Calculated properties

LaAu2Si2 [I4/mmm] was studied in r²SCAN, where its wavelength (dip in reflectance) equals 730 nm and its reflectance (dip in reflectance) equals 47 %.
Within r2SCAN+rVV10, Ba2AgBi3 [Pmm2] is found to have a wavelength (dip in reflectance) of 700 nm and a reflectance (dip in reflectance) of 38 %.
Within r²SCAN, Ti2Rh2Zn [Immm] is found to have a wavelength (dip in reflectance) of 630 nm and a reflectance (dip in reflectance) of 49 %.
Os3AlSi2 [P4/mmm] was studied in r²SCAN, where its wavelength (dip in reflectance) equals 640 nm and its reflectance (dip in reflectance) equals 15 %.